Compound & Space group & System & Functional & Remark & Result \\
\hline
InGaZnO4 & P2/m & vacancy of In next to a vacancy of O, an ordered alloy & HSE06 hybrid DFT & the host may rearrange around v_In–v_O(+2); a lower state of v_In–v_O(+2) may be missing & metastable transition level ε(2+/+) measured from the VBM 1.27 eV; metastable transition level ε(2+/+) measured down from the CBM 1.71 eV \\
Mg$_{2}$NiIn & P4/mmm & - & r2SCAN meta-GGA & - & calculated energy band gap 0.00 eV \\
MoRh$_{5}$Ga$_{4}$ & P4/mmm & - & r2SCAN meta-GGA & - & resistivity–mean free path product along the worst axis 15.6 ×10⁻¹⁶ Ω m² \\
K3Nd2ErO6 & C2/m & - & r2SCAN meta-GGA & - & electron effective mass at 5° from [101] 0.68 m₀; electron effective mass along the b axis 0.72 m₀; electron effective mass at 9° from [10−1] 0.77 m₀ \\
orthorhombic La$_{2}$Ti$_{2}$O$_{7}$ & Cmc2$_{1}$ & (010)-oriented surface, O termination above LaO & r2SCAN meta-GGA & - & mean in-plane tensile surface stress 1.2 N/m \\
Ia-3 In2O3(110) on Fd-3m C(110) & - & - & r2SCAN+rVV10 with HSE06 band edges & - & VBO (film − the substrate) -1.11 eV; CBO (film − the substrate) -3.81 eV \\
V(110) on top of Ti$_{2}$N(101) & - & - & r2SCAN+rVV10 & - & ideal work of separation 3.99 J/m^2; adhesion work (no more than twice the surface energy of the metal) 3.99 J/m^2; contact angle 69 degrees; interfacial separation 1.70 Å \\
CsPb12 & I4/mmm & - & r2SCAN meta-GGA & - & spread of SC gap Δ(k) over the FS, r2SCAN 31 %; intrinsic coherence length ξ$_{0}$ from r²SCAN 61 nm; clean-limit London penetration depth (r2SCAN) 76 nm; r2SCAN-calculated λ × mean-squared phonon energy 36 meV²; ω$_{log}$ (r2SCAN) 3.9 meV \\
infinite-layer SrCuO$_{2}$ & - & - & r2SCAN meta-GGA & may be too low, without LO-TO splitting & highest phonon frequency ω$_{max}$ 549 1/cm \\
SrS$_{2}$O$_{7}$ & P-1 & - & r2SCAN meta-GGA & - & effective mass of electrons 0.64 m₀ \\
Pu$_{3}$Br$_{3}$Cl$_{4}$ & I-43d & - & r2SCAN+U & - & unscreened plasma frequency 0.31 eV; RMS Fermi velocity 0.26 ×10⁵ m/s; interconnect figure of merit ρλ 149 ×10⁻¹⁶ Ω m²; transport spin polarization 100 % \\
Ti4C2SeS & P-6m2 & - & r2SCAN meta-GGA & - & Im ε$_{inter}$ at ħω = 0.5 eV 58; Im ε$_{inter}$ at ħω = 0.75 eV 47; Im ε$_{inter}$ at ħω = 1 eV 38; Im ε$_{inter}$ at ħω = 1.25 eV 28; Im ε$_{inter}$ at ħω = 1.5 eV 17; Im ε$_{inter}$ at ħω = 2 eV 13 \\